{"compound": "AlVMoO7", "space_group": "Pnma", "method": "r2SCAN", "Mo rms displacement from equilibrium along a, ⟨u_a²⟩^(1/2), at 298 K [Å]": 0.063, "square root of the b-axis mean-square displacement of Mo at 298 K [Å]": 0.072, "rms displacement of Mo along c at 298 K [Å]": 0.074, "O rms displacement from equilibrium along a, ⟨u_a²⟩^(1/2), at 298 K [Å]": 0.114, "square root of the b-axis mean-square displacement of O at 298 K [Å]": 0.107, "rms displacement of O along c at 298 K [Å]": 0.111}
{"compound": "PaTiI6", "space_group": "P-31m", "method": "r2SCAN+U+rVV10", "rms displacement of Pa along c at 298 K [Å]": 0.124, "√⟨u_⊥c²⟩ of Pa at 298 K [Å]": 0.152, "rms displacement of Ti along c at 298 K [Å]": 0.134, "√⟨u_⊥c²⟩ of Ti at 298 K [Å]": 0.153, "rms displacement of I along c at 298 K [Å]": 0.162, "√⟨u_⊥c²⟩ of I at 298 K [Å]": 0.174}
{"compound": "Ta2GaC MAX phase", "space_group": "P63/mmc", "method": "r2SCAN", "rms displacement of Ta along c at 298 K [Å]": 0.052, "√⟨u_⊥c²⟩ of Ta at 298 K [Å]": 0.052, "rms displacement of Ga along c at 298 K [Å]": 0.056, "√⟨u_⊥c²⟩ of Ga at 298 K [Å]": 0.095, "rms displacement of C along c at 298 K [Å]": 0.065, "√⟨u_⊥c²⟩ of C at 298 K [Å]": 0.059}
{"compound": "CaBiGaB2O7", "space_group": "Cmm2, no. 35", "method": "r2SCAN", "Ca rms displacement from equilibrium along a, ⟨u_a²⟩^(1/2), at 298 K [Å]": 0.083, "square root of the b-axis mean-square displacement of Ca at 298 K [Å]": 0.072, "rms displacement of Ca along c at 298 K [Å]": 0.078, "Bi rms displacement from equilibrium along a, ⟨u_a²⟩^(1/2), at 298 K [Å]": 0.081, "square root of the b-axis mean-square displacement of Bi at 298 K [Å]": 0.082, "rms displacement of Bi along c at 298 K [Å]": 0.084}
{"compound": "SrLaMgTaO6", "space_group": "Pc, no. 7", "method": "r2SCAN", "Mg rms displacement from equilibrium along a, ⟨u_a²⟩^(1/2), at 298 K [Å]": 0.069, "square root of the b-axis mean-square displacement of Mg at 298 K [Å]": 0.068, "rms displacement of Mg along c at 298 K [Å]": 0.067, "Ta rms displacement from equilibrium along a, ⟨u_a²⟩^(1/2), at 298 K [Å]": 0.057, "square root of the b-axis mean-square displacement of Ta at 298 K [Å]": 0.057, "rms displacement of Ta along c at 298 K [Å]": 0.056}
{"compound": "4H-zinc(II) sulfide", "method": "r2SCAN", "rms displacement of Zn along c at 298 K [Å]": 0.102, "√⟨u_⊥c²⟩ of Zn at 298 K [Å]": 0.102, "rms displacement of S along c at 298 K [Å]": 0.089, "√⟨u_⊥c²⟩ of S at 298 K [Å]": 0.090}
{"compound": "Ra3In2O5Cl2", "space_group": "I4/mmm", "method": "r2SCAN", "rms displacement of Ra along c at 298 K [Å]": 0.099, "√⟨u_⊥c²⟩ of Ra at 298 K [Å]": 0.089, "rms displacement of In along c at 298 K [Å]": 0.076, "√⟨u_⊥c²⟩ of In at 298 K [Å]": 0.069, "rms displacement of O along c at 298 K [Å]": 0.116, "√⟨u_⊥c²⟩ of O at 298 K [Å]": 0.103}
{"compound": "InGeWO6", "space_group": "P42nm, no. 102", "method": "r2SCAN+U", "rms displacement of In along c at 298 K [Å]": 0.054, "√⟨u_⊥c²⟩ of In at 298 K [Å]": 0.063, "rms displacement of Ge along c at 298 K [Å]": 0.052, "√⟨u_⊥c²⟩ of Ge at 298 K [Å]": 0.057, "rms displacement of W along c at 298 K [Å]": 0.046, "√⟨u_⊥c²⟩ of W at 298 K [Å]": 0.052}
{"compound": "Ba4Te3Se", "space_group": "Cmmm, no. 65", "method": "r2SCAN+rVV10", "Ba rms displacement from equilibrium along a, ⟨u_a²⟩^(1/2), at 298 K [Å]": 0.111, "square root of the b-axis mean-square displacement of Ba at 298 K [Å]": 0.114, "rms displacement of Ba along c at 298 K [Å]": 0.110, "Te rms displacement from equilibrium along a, ⟨u_a²⟩^(1/2), at 298 K [Å]": 0.110, "square root of the b-axis mean-square displacement of Te at 298 K [Å]": 0.113, "rms displacement of Te along c at 298 K [Å]": 0.110}
{"compound": "K2PaF7", "space_group": "C2/c", "method": "r2SCAN", "K rms displacement from equilibrium along a, ⟨u_a²⟩^(1/2), at 298 K [Å]": 0.127, "square root of the b-axis mean-square displacement of K at 298 K [Å]": 0.134, "rms displacement of K along c at 298 K [Å]": 0.156, "Pa rms displacement from equilibrium along a, ⟨u_a²⟩^(1/2), at 298 K [Å]": 0.096, "square root of the b-axis mean-square displacement of Pa at 298 K [Å]": 0.099, "rms displacement of Pa along c at 298 K [Å]": 0.094}
{"compound": "Sr4MgSi2N6", "space_group": "Fddd, no. 70", "method": "r2SCAN", "Sr rms displacement from equilibrium along a, ⟨u_a²⟩^(1/2), at 298 K [Å]": 0.095, "square root of the b-axis mean-square displacement of Sr at 298 K [Å]": 0.080, "rms displacement of Sr along c at 298 K [Å]": 0.087, "Mg rms displacement from equilibrium along a, ⟨u_a²⟩^(1/2), at 298 K [Å]": 0.070, "square root of the b-axis mean-square displacement of Mg at 298 K [Å]": 0.097, "rms displacement of Mg along c at 298 K [Å]": 0.078}
{"compound": "Na3Y3(BO3)4", "space_group": "P63mc", "method": "r2SCAN", "rms displacement of Na along c at 298 K [Å]": 0.159, "√⟨u_⊥c²⟩ of Na at 298 K [Å]": 0.104, "rms displacement of Y along c at 298 K [Å]": 0.072, "√⟨u_⊥c²⟩ of Y at 298 K [Å]": 0.074, "rms displacement of B along c at 298 K [Å]": 0.086, "√⟨u_⊥c²⟩ of B at 298 K [Å]": 0.080}
{"compound": "SrAu2Ga2", "space_group": "P4/nmm, no. 129", "method": "r2SCAN", "rms displacement of Sr along c at 298 K [Å]": 0.110, "√⟨u_⊥c²⟩ of Sr at 298 K [Å]": 0.105, "rms displacement of Au along c at 298 K [Å]": 0.122, "√⟨u_⊥c²⟩ of Au at 298 K [Å]": 0.125, "rms displacement of Ga along c at 298 K [Å]": 0.118, "√⟨u_⊥c²⟩ of Ga at 298 K [Å]": 0.120}
{"compound": "K2PdS2", "space_group": "Immm, no. 71", "method": "r2SCAN", "S rms displacement from equilibrium along a, ⟨u_a²⟩^(1/2), at 298 K [Å]": 0.095, "square root of the b-axis mean-square displacement of S at 298 K [Å]": 0.099, "rms displacement of S along c at 298 K [Å]": 0.134}
{"compound": "Rb2Co(H2P2O7)2·2H2O", "space_group": "P-1", "method": "r2SCAN+U", "Rb rms displacement from equilibrium along a, ⟨u_a²⟩^(1/2), at 298 K [Å]": 0.162, "square root of the b-axis mean-square displacement of Rb at 298 K [Å]": 0.165, "rms displacement of Rb along c at 298 K [Å]": 0.151, "Co rms displacement from equilibrium along a, ⟨u_a²⟩^(1/2), at 298 K [Å]": 0.112, "square root of the b-axis mean-square displacement of Co at 298 K [Å]": 0.111, "rms displacement of Co along c at 298 K [Å]": 0.106}
{"compound": "SrSn(PO4)2", "space_group": "C2/c, no. 15", "method": "r2SCAN", "P rms displacement from equilibrium along a, ⟨u_a²⟩^(1/2), at 298 K [Å]": 0.076, "square root of the b-axis mean-square displacement of P at 298 K [Å]": 0.064, "rms displacement of P along c at 298 K [Å]": 0.072, "O rms displacement from equilibrium along a, ⟨u_a²⟩^(1/2), at 298 K [Å]": 0.093, "square root of the b-axis mean-square displacement of O at 298 K [Å]": 0.094, "rms displacement of O along c at 298 K [Å]": 0.097}
{"compound": "francisite-type BiCu3O2(SeO3)2I", "method": "r2SCAN+rVV10", "Se rms displacement from equilibrium along a, ⟨u_a²⟩^(1/2), at 298 K [Å]": 0.097, "square root of the b-axis mean-square displacement of Se at 298 K [Å]": 0.094, "rms displacement of Se along c at 298 K [Å]": 0.088, "I rms displacement from equilibrium along a, ⟨u_a²⟩^(1/2), at 298 K [Å]": 0.118, "square root of the b-axis mean-square displacement of I at 298 K [Å]": 0.116, "rms displacement of I along c at 298 K [Å]": 0.120}
{"compound": "gray arsenic", "method": "r2SCAN+rVV10", "rms displacement of As along c at 298 K [Å]": 0.127, "√⟨u_⊥c²⟩ of As at 298 K [Å]": 0.092}
{"compound": "K2CaThSe4", "space_group": "P2/m", "method": "r2SCAN+rVV10", "K rms displacement from equilibrium along a, ⟨u_a²⟩^(1/2), at 298 K [Å]": 0.136, "square root of the b-axis mean-square displacement of K at 298 K [Å]": 0.133, "rms displacement of K along c at 298 K [Å]": 0.121, "Ca rms displacement from equilibrium along a, ⟨u_a²⟩^(1/2), at 298 K [Å]": 0.095, "square root of the b-axis mean-square displacement of Ca at 298 K [Å]": 0.103, "rms displacement of Ca along c at 298 K [Å]": 0.113}
{"compound": "BiSc2RuO8", "space_group": "Cmmm, no. 65", "method": "r2SCAN", "Bi rms displacement from equilibrium along a, ⟨u_a²⟩^(1/2), at 298 K [Å]": 0.058, "square root of the b-axis mean-square displacement of Bi at 298 K [Å]": 0.075, "rms displacement of Bi along c at 298 K [Å]": 0.053, "Sc rms displacement from equilibrium along a, ⟨u_a²⟩^(1/2), at 298 K [Å]": 0.074, "square root of the b-axis mean-square displacement of Sc at 298 K [Å]": 0.069, "rms displacement of Sc along c at 298 K [Å]": 0.061}
{"compound": "CuAu-I-type Ga2SbAs", "method": "r2SCAN+rVV10", "rms displacement of Ga along c at 298 K [Å]": 0.099, "√⟨u_⊥c²⟩ of Ga at 298 K [Å]": 0.100, "rms displacement of Sb along c at 298 K [Å]": 0.090, "√⟨u_⊥c²⟩ of Sb at 298 K [Å]": 0.094, "rms displacement of As along c at 298 K [Å]": 0.092, "√⟨u_⊥c²⟩ of As at 298 K [Å]": 0.091}
{"compound": "Ca2YMoO6", "space_group": "P21/c", "method": "r2SCAN+U", "Ca rms displacement from equilibrium along a, ⟨u_a²⟩^(1/2), at 298 K [Å]": 0.088, "square root of the b-axis mean-square displacement of Ca at 298 K [Å]": 0.082, "rms displacement of Ca along c at 298 K [Å]": 0.097, "Y rms displacement from equilibrium along a, ⟨u_a²⟩^(1/2), at 298 K [Å]": 0.067, "square root of the b-axis mean-square displacement of Y at 298 K [Å]": 0.067, "rms displacement of Y along c at 298 K [Å]": 0.066}
{"compound": "Cs2LiLa(BO3)2", "space_group": "Pbcm", "method": "r2SCAN", "Cs rms displacement from equilibrium along a, ⟨u_a²⟩^(1/2), at 298 K [Å]": 0.165, "square root of the b-axis mean-square displacement of Cs at 298 K [Å]": 0.113, "rms displacement of Cs along c at 298 K [Å]": 0.140, "Li rms displacement from equilibrium along a, ⟨u_a²⟩^(1/2), at 298 K [Å]": 0.103, "square root of the b-axis mean-square displacement of Li at 298 K [Å]": 0.128, "rms displacement of Li along c at 298 K [Å]": 0.110}
{"compound": "SrBi6O4(PO4)4", "space_group": "P-1, no. 2", "method": "r2SCAN", "P rms displacement from equilibrium along a, ⟨u_a²⟩^(1/2), at 298 K [Å]": 0.074, "square root of the b-axis mean-square displacement of P at 298 K [Å]": 0.077, "rms displacement of P along c at 298 K [Å]": 0.079, "O rms displacement from equilibrium along a, ⟨u_a²⟩^(1/2), at 298 K [Å]": 0.102, "square root of the b-axis mean-square displacement of O at 298 K [Å]": 0.105, "rms displacement of O along c at 298 K [Å]": 0.102}